First-principles data

K3O9PaTa2 (P-3m1, no. 164) by r²SCAN => unit cell volume 208.5 Å³, number of atoms in the cell 15, volume per atom 13.90 Å³
In4GaSb5 (I-4) by CHGNet 0.3.0+D3(BJ) (machine-learned potential) => unit cell volume 676.8 Å³, number of formula units Z 2
GeHf4Si3Ti2 (Cm, no. 8) by HSE06 => unit cell volume 352.0 Å³, number of formula units Z 2
AlCTa2 MAX phase by HSE06 => unit cell volume 114.0 Å³, number of formula units Z 2, volume per atom 14.25 Å³